Calculated properties

According to HSE06 + spin-orbit coupling, holes in Rb3SiF7 in P4/mbm (remark: The holes are so heavy that they may hop rather than move in bands, which the calculation assumes) has a maximum PF/τ at 300 K of 27 ×10¹⁰ W/(m K² s), a maximum PF/τ at 600 K of 32 ×10¹⁰ W/(m K² s) and a maximum PF/τ at 900 K of 30 ×10¹⁰ W/(m K² s).